First-principles data

formula  space group  theory  result
Ta4GaC2  Cmcm  DFT (r2SCAN)  PDOS(E$_F$) of tantalum 5d orbitals per eV per atom of Ta 0.54; PDOS(E$_F$) of gallium 4s orbitals per eV per atom of Ga 0.007; PDOS(E$_F$) of gallium 4p orbitals per eV per atom of Ga 0.13; PDOS(E$_F$) of carbon 2p orbitals per eV per atom of C 0.086
Hf2TiRh5  Pbam  DFT (r2SCAN)  PDOS(E$_F$) of hafnium 5d orbitals per eV per atom of Hf 0.31; PDOS(E$_F$) of titanium 3d orbitals per eV per atom of Ti 0.41; PDOS(E$_F$) of rhodium 4d orbitals per eV per atom of Rh 0.40
Li2ScSbO  P4/mmm  DFT (r2SCAN)  PDOS(E$_F$) of scandium 3d orbitals per eV per atom of Sc 0.044; PDOS(E$_F$) of antimony 5s orbitals per eV per atom of Sb 0.00; PDOS(E$_F$) of antimony 5p orbitals per eV per atom of Sb 0.051; PDOS(E$_F$) of oxygen 2p orbitals per eV per atom of O 0.001
tetragonal Y$_4$SbSe$_3$  I4/mmm, tetragonal  r2SCAN+rVV10  PDOS(E$_F$) of yttrium 4d orbitals per eV per atom of Y 0.76; PDOS(E$_F$) of antimony 5s orbitals per eV per atom of Sb 0.007; PDOS(E$_F$) of antimony 5p orbitals per eV per atom of Sb 0.12; PDOS(E$_F$) of selenium 4p orbitals per eV per atom of Se 0.072